DFT results

| Crystal | Symmetry | System | Method | Remark | Result |
|---|---|---|---|---|---|
| NaTaF6 | Fm-3m | - | HSE06 | doubtful: two programs disagree under PBEsol | ⟨d⟩ from the Na site to its 6 NNs 2.300 Å |
| BaGeO$_9$Si$_3$ | P$\bar{6}$c2 | - | r2SCAN with HSE06 band edges | only lower bounds | Fermi-level limit for hole doping measured upward from the top of the valence band 0.77 eV; depth of the n-type pinning level below E$_C$ 1.01 eV |
| C$_{14}$H$_{13}$N$_3$O$_2$S | P$\bar{1}$ | - | r2SCAN+rVV10 | - | formation energy relative to the convex hull 267 meV/atom; energy of cohesion 4.97 eV atom⁻¹; crystal density 1.54 g/cm³ |
| C$_{10}$H$_{10}$Br$_4$N$_2$Pt | C2/m | sheared by +4.5% between the [001] and [010] axes | HSE06+D3 | - | theoretical band gap 1.77 eV |
| Ge$_2$PtYb | Immm | - | r2SCAN | - | Yb 5d orbital occupancy per atom 1.9; Yb 5d-band center vs. E$_F$ (occupied states) -4.22 eV; Yb 4f orbital occupancy per atom 13.7; Yb 4f-band center vs. E$_F$ (occupied states) -0.32 eV; Pt 5d orbital occupancy per atom 8.9; Pt 5d-band center vs. E$_F$ (occupied states) -4.20 eV |
| Bi$_2$In$_2$Se$_5$ | P$\bar{3}$m1 | free holes | r2SCAN+SOC | The undoped crystal's own electrons and holes change the coefficient by 10 μV/K or more up to 10²⁰ per cm³ at 300 K, up to 10²¹ at 600 K and up to 10²¹ at 900 K, and the second set's often at heavier doping and lower temperature too. Those values, of which some even have their sign reversed, hang on the overlap, and on giving electrons and holes the same relaxation time. r2SCAN can close a real gap. HSE06 gives these bands no gap | thermopower S with 1e+19 carriers/cm³ at 900 K -3 μV K⁻¹; thermopower S with 1e+21 carriers/cm³ at 900 K 22 μV K⁻¹ |
| Ba2Rh3Sn5 | Ibam | - | r2SCAN | - | Sn 5p orbital occupancy per atom 2.8; Sn 5p-band center vs. E$_F$ (occupied states) -2.74 eV |
| CSi$_7$ | P$\bar{4}$3m | - | r2SCAN | - | modulus of elasticity in shear 81.9 GPa; Young modulus 198 GPa; Poisson's ratio σ 0.21; crystal density 2.50 g/cm³; hydrostatic bulk modulus 113 GPa; A$_U$ 0.23 |
| Cs$_2$Hg$_6$S$_7$ | P4$_2$nm | - | r2SCAN+rVV10, corrected for spin-orbit coupling | - | ΔH$_f$ -0.55 eV atom⁻¹ |
| Ba2PtGaN | P21/m | - | r2SCAN+rVV10 | - | electronic DOS at the Fermi energy 0.24 per eV per atom |
| Al$_2$AuCaGa | I4mm | - | r2SCAN | - | free-carrier plasma frequency 5.38 eV; root mean square (RMS) electron velocity on the Fermi surface 8.32 ×10⁵ m/s; interconnect figure of merit ρλ 14.8 ×10⁻¹⁶ Ω m²; smallest intraband plasma frequency 5.24 eV; plasma frequency along the direction where it is highest 5.45 eV; ρ × λ (best axis) 14.7 ×10⁻¹⁶ Ω m² |
| CsCuS$_4$ | P2$_1$2$_1$2$_1$ | electron transport | r2SCAN+SOC | - | thermopower S with 1e+18 carriers/cm³ at 600 K -785 μV K⁻¹; thermopower S with 1e+19 carriers/cm³ at 600 K -587 μV K⁻¹; thermopower S with 1e+20 carriers/cm³ at 600 K -388 μV K⁻¹; thermopower S with 1e+21 carriers/cm³ at 600 K -184 μV K⁻¹ |
| MoCu2Ni | P4/mmm | on the lattice of MoRu2Ni | PBEsol | - | lowest ω$_{opt}$(Γ) (< 0 if imaginary) 113.1 cm⁻¹ |
| Br$_4$Cl$_2$Rb$_2$Se | I4/mmm | - | r2SCAN+rVV10 | - | ΔH$_f$ -1.17 eV atom⁻¹ |
| C$_4$F$_6$ | R$\bar{3}$m | pressure: 4.5 GPa | HSE06+BSE | - | binding energy of the first direct exciton 4.298 eV; energy of the first bright exciton 6.209 eV; 589 nm refractive index with excitonic contributions included 1.563 |
| GaNiSm | Pnma | - | r2SCAN | - | 5d-projected local density of states at the Fermi level per eV per samarium atom 0.63; 3d-projected local density of states at the Fermi level per eV per nickel atom 0.40; 4s-projected local density of states at the Fermi level per eV per gallium atom 0.031; 4p-projected local density of states at the Fermi level per eV per gallium atom 0.55 |
| chalcopyrite BCuS$_2$ | - | Se substituting for B ($\mathrm{Se_{B}}$), 1/10 substitution | r2SCAN | - | substitution energy E$_{sub}$ 3.88 eV |
| Cr$_2$N$_3$Ti$_2$ | I4/mmm | - | PBEsol | - | volume per atom 9.4 Å3/atom |
| IrKO$_6$Rb$_2$ | Fm$\bar{3}$m | - | r2SCAN | - | atomization energy per atom with SOC 3.69 eV atom⁻¹ |
| Sr2MgHfS5 | Cmc21 | - | HSE06 | - | theoretical band gap 2.27 eV |
| tetragonal Ac2FNTe | I-4m2 | - | r2SCAN+rVV10 | - | ΔH$_f$ -2.56 eV atom⁻¹ |
| AgAs$_2$La(120) surface | Pbcm | As-terminated, with As and La beneath | r2SCAN | - | surface energy σ 0.80 J m⁻² |
| CuPt$_{12}$Re$_3$ | P4/mmm | - | PBEsol | - | mean density of states in a window of roughly ±0.4 eV centred on E$_F$ 1.139 states/eV per atom; Voigt–Reuss–Hill shear modulus 110.7 GPa; Young's modulus (Voigt–Reuss–Hill average) 295.6 GPa; single-crystal elastic constant C11 409.9 GPa; single-crystal elastic constant C12 246.4 GPa; single-crystal elastic constant C13 244.7 GPa |
| AgAlSSe | I2$_1$2$_1$2$_1$ | - | rMS-RPBEl | - | volume per atom 23.3 Å3/atom |
| CuIn$_4$Ni | P4/mmm | pressure: 6 GPa | PBEsol | - | lowest ω$_{opt}$(Γ) (< 0 if imaginary) 85.48 cm⁻¹ |
| orthorhombic silver aluminum oxide | - | Ni substituting for Al ($\mathrm{Ni_{Al}}$), 1/8 substitution | r2SCAN | - | total spin moment m$_s$ of the cell 3 Bohr magnetons; maximum site-projected spin moment 1.948 Bohr magnetons |
| Dy5Tl3 | P63/mcm | - | r2SCAN | - | average Bader volume of Dy 22.4 Å3; average Bader volume of Tl 39.5 Å3 |
| GaGeZr$_2$ | P2$_1$/m | - | r2SCAN | - | volume per atom 18.9 Å3/atom |
| Bi$_2$In$_3$Sn$_2$ | Immm | - | r2SCAN+rVV10 | - | σ$_{abs}$/V for a small spherical nanoparticle in water at λ = 400–700 nm 6.8 μm²/μm³; σ$_{abs}$/V for a small spherical nanoparticle in water at λ = 700–1350 nm 1.9 μm²/μm³ |
| Au$_2$SbZn | C2/m | - | r2SCAN | - | Au 5d orbital occupancy per atom 9.7; Au 5d-band center vs. E$_F$ (occupied states) -4.73 eV; Zn 3d orbital occupancy per atom 10; Zn 3d-band center vs. E$_F$ (occupied states) -7.60 eV; Sb 5s orbital occupancy per atom 1.9; Sb 5s-band center vs. E$_F$ (occupied states) -9.27 eV |
| magnesite (magnesium carbonate) | - | evaluated at temperature T = 600 K | r2SCAN | - | lattice thermal conductivity along the a axis within a single 100 nm grain 7.3 W/(m·K); b-axis lattice thermal conductivity of a single 100 nm grain 7.3 W/(m·K); intragrain lattice thermal conductivity along c for a grain size of 100 nm 6.8 W/(m·K) |
| Cl$_2$LaO$_2$Pm | P4mm | - | r2SCAN | 4f levels left out | formation energy relative to the convex hull 5 meV/atom; crystal density 5.66 g/cm³ |